Calculated properties

According to r2SCAN+U, MnO6Y3 (Cmc21, #36) (temperature: 300 K) has a cubic-to-harmonic force ratio in percent at classical thermal displacements of 15, a four-phonon share of heat-carrying phonon scattering in per cent of 10 and an off-diagonal contribution to lattice thermal conductivity in percent of 17.

At the r2SCAN with HSE06 band edges level, a N vacancy in Ba2C6MgN6O6 (R-3, #148) (remark: further charges may be stable) shows an unpaired electron number in the q = +1 state of 0.00, an unpaired electron number in the q = 0 state of 1 and an unpaired electron number in the q = -1 state of 0.00.

At the r2SCAN+rVV10 level, ZrTe(10-10) [P-6m2] on ZnAl2Te4(100) [I-4] (remark: this method failed a lab check: work of separation) shows a work of separation per unit area of 0.15 J/m^2.

At the AMSET without the carriers' screening of phonons (r2SCAN's bands fitted to HSE06's, with spin-orbit coupling) level, zinc antimonate (ZnSb2O6) (P42/mnm, #136) shows an AMSET electron drift mobility at T = 900 K of 21 cm²/Vs, a peak n-type thermoelectric power factor S²σ at 900 K from AMSET of 2.8 μW/(cm K²), a Seebeck coefficient calculated with AMSET at 900 K and an electron concentration of 10¹⁹ cm⁻³ of -254 μV/K, a peak dimensionless figure of merit for electron carriers at 900 K with an assumed phonon thermal conductivity κ_ph of 0.20, an electron drift mobility along the second-best axis at T = 900 K from AMSET of 20 cm²/Vs and a Fröhlich scattering rate for electrons in the pristine material at 900 K of 287.9 per ps.

At the r2SCAN+U+rVV10 level, Br6KV2 (C2/m, #12) shows a zz component of the K electric-field-gradient tensor in its principal axis system of -0.90 ×10²¹ V/m², a η_Q(K) of 0.16, a K NQCC (absolute value) of 1.31 MHz, a max. NQR freq. (K) of 0.658 MHz, a zz component of the V electric-field-gradient tensor in its principal axis system of 3.25 ×10²¹ V/m² and a η_Q(V) of 0.06.

At the r²SCAN level, MnFeRuSi (F-43m) shows a ħω_p (intraband, unscreened) of 3.03 eV, a lowest volume plasmon energy E_p of 20.72 eV, a solar absorptance α_s (opaque) of 46 %, a daylight transmittance of a 10 nm film of 19 % and a ⟨ε_2^inter⟩ (800–2500 nm) of 32.

At the r²SCAN level, As4CaPd3Sr2 (P-4m2, #115) shows a N(E_F) of 0.39 per eV per atom.

At the Boltzmann equation in r2SCAN, with Ga's mass set to 114.8 level, Cs2AgIn2GaTe6 (C2/c) (temperature: 300, mass of: Ga, mass: 114.8) shows a wave-like tunneling fraction of the lattice thermal conductivity at room temperature from the Boltzmann transport equation in r2SCAN with the mass of one element altered of 36.30 %, a four-phonon contribution to the total scattering rate of heat-carrying phonons at room temperature with one element's mass modified (BTE, r2SCAN) of 18.5 %, a phonon mean free path at 50% cumulative lattice thermal conductivity at room temperature (BTE, r2SCAN, one element's mass changed) of 20.0 nm, a κ_ph,a (300 K, r2SCAN BTE, modified mass for one atomic species) of 0.42 W/mK, a r2SCAN lattice thermal conductivity κ_lat in the b direction at room temperature from the Boltzmann transport equation with one element's mass altered of 0.40 W/mK and a c-axis lattice thermal conductivity at room temperature from the Boltzmann transport equation in r2SCAN with the atomic mass of one element altered of 0.23 W/mK.

At the r²SCAN level, Ag3PdSn4Sr2 (P-4m2, #115) shows a position of the reflectivity dip of 490 nm and a reflectance at the dip of 32 %.

According to r2SCAN+U, orthorhombic AlFeO3 (temperature: 600 K) has a median mean free path of heat carriers of 16 nm, a median speed of heat-carrying phonons of 4.1 km s⁻¹ and a median phonon scattering time for heat-carrying modes of 4.0 ps.

According to r²SCAN, Nb2TiZr (P4mm, #99) has a n(Zr 4d) per atom summed over filled states of 3.1, a mean energy of the filled zirconium 4d states measured from the Fermi level of -1.42 eV, a n(Ti 3d) per atom summed over filled states of 2.8, a mean energy of the filled titanium 3d states measured from the Fermi level of -1.15 eV, a n(Nb 4d) per atom summed over filled states of 4.4 and a mean energy of the filled niobium 4d states measured from the Fermi level of -1.65 eV.

According to r2SCAN with HSE06 band edges, Ti on Ta's site in Li4TaNb3O12 (R3) (in the growth that favours it most) has a formation energy at the VBM for charge state 0 of 1.92 eV and a formation energy at the VBM for charge state -1 of 2.98 eV.

At the r²SCAN level, Ge2NiPt (Pmn21, #31) shows a N(E_F) of 0.30 per eV per atom.

At the GGA-PBEsol level, AlGa2N2P (Imm2, #44) shows a frequency of the lowest Γ-point optical mode (negative values denote imaginary frequencies) of 148.9 cm^-1.

At the r²SCAN level, Co3Mn (P4/mmm, #123) shows a stiffness coefficient c11 of 257 GPa, a stiffness coefficient c12 of 130 GPa, a stiffness coefficient c13 of 138 GPa, a stiffness coefficient c33 of 250 GPa, a stiffness coefficient c44 of 149 GPa and a stiffness coefficient c66 of 149 GPa.

At the r2SCAN shifted to the HSE06 gap level, Tl8HfMo6O24 (C2/m) shows a n_∞ of 2.10, a high-frequency dielectric constant of 4.41, a n(589 nm) of 2.17, a long-wavelength birefringence of 0.027, a birefringence value (Δn) at λ = 589 nm of 0.030 and an Abbe number (ν_d) of 23.

According to r²SCAN, Mn2NdSi2 (I4/mmm, #139) has a crystal density of 5.80 g/cm3, an E_hull (compound itself excluded from the hull) of -82 meV atom⁻¹ and a DOS at E_F of 0.63 per eV per atom.

At the r2SCAN+rVV10 with HSE06 band edges level, SrGeTeO6(0001) [P312] on BaAl2O4(0001) [P6322] shows a valence band offset E_v(SrGeTeO6) − E_v(BaAl2O4) of -1.99 eV and a conduction band offset E_c(SrGeTeO6) − E_c(BaAl2O4) of -2.38 eV.

According to r2SCAN+rVV10, P42/mnm NiF2(110) on 4H SiC(10-10) has a work of separation per unit area of 1.91 J/m^2, a shortest nearest-neighbor distance across the interface of 1.62 Å and an interfacial dipole shift of 1.73 eV.

At the r²SCAN level, Ca2HfPt4Ga3 (P-4m2) shows a width of the photon-energy range with hyperbolic dispersion of 0.00 eV and a ⟨ε_2^inter⟩ (800–2500 nm) of 42.

At the r2SCAN+rVV10 level, Mn on the Mg site in MgTi2Zr3 (P4/mmm, #123) (on 1 of 4 sublattice sites) shows a density of electronic states g(E) within roughly 0.4 eV on either side of the Fermi level of 1.120 states/eV per atom, a spin polarisation near the Fermi level of -1.40 %, a total spin magnetic moment of the cell of 4.242 Bohr magnetons and a maximum spin magnetic moment on a single atom of 4.338 Bohr magnetons.

At the GGA-PBEsol level, the (100) surface of Ba6Mg23 (Fm-3m) shows a γ_surf of 0.61 J/m^2.

According to r2SCAN+rVV10, CoPt(100) [P4/mmm] on SnO2(100) [P42/mnm] has a shortest nearest-neighbor distance across the interface of 2.04 Å.

According to r2SCAN with spin–orbit coupling, FeSn3Zr5 (P63/mcm, #193) has an orbital contribution to the Fe magnetic moment with spins oriented along the c axis of 0.043 Bohr magnetons and an iron orbital moment m_orb for S ∥ a of 0.044 Bohr magnetons.

According to rMS-RPBEl, BrHORb2 (P21/m, #11) (uniaxially strained by -1% along [001]) has an atomic volume of 30.6 A^3/atom.

At the r²SCAN level, CoGe2Sc3 (Pnma, #62) shows a local magnetic moment on Co of 0.99 Bohr magnetons.

At the r2SCAN+rVV10 level, YAg(110) [Pm-3m] on HfS2(0001) [P-3m1] (remark: this method failed a lab check: work of separation) shows a work of separation per unit area of 1.55 J/m^2.

According to HSE, holes in β-La2WO6 (P212121) (remark: The holes are so heavy that they may hop rather than move in bands, which the calculation assumes) has a 900 K Seebeck coefficient when doped to 1e+18 carriers per cubic centimeter of 824 μV/K, a 900 K Seebeck coefficient when doped to 1e+19 carriers per cubic centimeter of 626 μV/K, a 900 K Seebeck coefficient when doped to 1e+20 carriers per cubic centimeter of 428 μV/K and a 900 K Seebeck coefficient when doped to 1e+21 carriers per cubic centimeter of 231 μV/K.

According to r²SCAN, NpS4Y3 (R-3m, #166) has a Fermi-level density of states g(E_F) in the presence of SOC of 0.47 per eV per atom.

According to r²SCAN, erbium(III) selenite (Er2(SeO3)3) (P-1, #2) has an average on-site force constant of Er of 222 N/m, an average on-site force constant of Se of 572 N/m and an average on-site force constant of O of 237 N/m.

At the HSE level, NpRb2S6Y2 (C2/m, #12) shows a calculated VBM–CBM gap of 3.04 eV.

At the r²SCAN level, Na2YInO4 (P2/m) shows a minimum indium–oxygen bond distance d_min of 2.23 Å, a minimum yttrium–oxygen bond distance d_min of 2.26 Å and a minimum sodium–oxygen bond distance d_min of 2.43 Å.